{"formula": "Ba2Pt2InSn3", "sg": "Cm", "xc": "r2SCAN meta-GGA", "L* value": 72, "CIELAB a* (+ red, − green)": 1, "b*": 1, "C* (CIELAB color)": 2}
{"formula": "tetragonal SrScIn2", "sg": "P4/mmm, No. 123", "xc": "r2SCAN meta-GGA", "L* value": 81, "CIELAB a* (+ red, − green)": -1, "b*": 5, "C* (CIELAB color)": 5}
{"formula": "tetragonal La2PdZn3Ge4", "sg": "P-4m2, No. 115", "xc": "r2SCAN meta-GGA", "L* value": 81, "CIELAB a* (+ red, − green)": -1, "b*": 1, "C* (CIELAB color)": 2}
{"formula": "hexagonal ScFe6Sn6", "sg": "P6/mmm, No. 191", "xc": "r2SCAN meta-GGA", "L* value": 77, "CIELAB a* (+ red, − green)": 2, "b*": 2, "C* (CIELAB color)": 3}
{"formula": "orthorhombic Y2GaSi3", "sg": "Imm2, No. 44", "xc": "r2SCAN meta-GGA", "L* value": 79, "CIELAB a* (+ red, − green)": 0.00, "b*": 4, "C* (CIELAB color)": 4}
{"formula": "tetragonal Mg5Au4In", "sg": "P4/mmm, No. 123", "xc": "r2SCAN meta-GGA", "L* value": 95, "CIELAB a* (+ red, − green)": 1, "b*": 2, "C* (CIELAB color)": 2}
{"formula": "tetragonal Mn4NiIrAl2", "sg": "P-4m2, No. 115", "xc": "r2SCAN meta-GGA", "L* value": 73, "CIELAB a* (+ red, − green)": 2, "b*": 0.00, "C* (CIELAB color)": 2}
{"formula": "rhombohedral MnFe6Co", "sg": "R-3m, No. 166", "xc": "r2SCAN meta-GGA", "L* value": 78, "CIELAB a* (+ red, − green)": 1, "b*": 3, "C* (CIELAB color)": 3}
{"formula": "tetragonal CaAg12", "sg": "I4/mmm, No. 139", "xc": "r2SCAN meta-GGA", "L* value": 95, "CIELAB a* (+ red, − green)": -1, "b*": 5, "C* (CIELAB color)": 5}
{"formula": "orthorhombic NiZnGa2", "sg": "Cmcm, No. 63", "xc": "r2SCAN meta-GGA", "L* value": 81, "CIELAB a* (+ red, − green)": 0.00, "b*": -4, "C* (CIELAB color)": 4}
{"formula": "monoclinic La7Zn3", "sg": "C2/m, No. 12", "xc": "r2SCAN meta-GGA", "L* value": 87, "CIELAB a* (+ red, − green)": -2, "b*": 2, "C* (CIELAB color)": 2}
{"formula": "monoclinic PdAu6In2", "sg": "C2/m, No. 12", "xc": "r2SCAN meta-GGA", "L* value": 84, "CIELAB a* (+ red, − green)": 4, "b*": 8, "C* (CIELAB color)": 9}
{"formula": "tetragonal WPd12Al3", "sg": "P4/mmm, No. 123", "xc": "r2SCAN meta-GGA", "L* value": 83, "CIELAB a* (+ red, − green)": 3, "b*": 1, "C* (CIELAB color)": 3}
{"formula": "trigonal Bi2Se", "sg": "P-3m1, No. 164", "xc": "r2SCAN+rVV10", "L* value": 85, "CIELAB a* (+ red, − green)": -5, "b*": -2, "C* (CIELAB color)": 6}
{"formula": "monoclinic Sr2Pd2Bi", "sg": "C2/c, No. 15", "xc": "r2SCAN+rVV10", "L* value": 72, "CIELAB a* (+ red, − green)": -1, "b*": 3, "C* (CIELAB color)": 3}
{"formula": "TiRh4Zn2Ge", "sg": "P4/mmm", "xc": "r2SCAN meta-GGA", "L* value": 77, "CIELAB a* (+ red, − green)": -1, "b*": -2, "C* (CIELAB color)": 2}